compound & space group & system & functional & result \\
\hline
hcp Cd & P63/mmc, no. 194 & at 2 GPa & WC & density of states N(E) averaged over approximately EF ± 0.2 eV 0.220 states/eV per atom; ⟨vF⟩ 14.22 10⁵ m/s \\
CsLiBe2Cl6 & P1, no. 1 & gap: G0W0, wavelength: 157, thickness: 500 & r2SCAN+rVV10 with independent particles and G0W0's gap, where absorption reaches 1 per μm & photon energy at α = 1 × 10⁴ cm⁻¹ 9.66 eV \\